Computed values

r2SCAN+rVV10 predicts that Cu2CdSnTe3S (Cm) has a volume of 27.3 Å³/atom.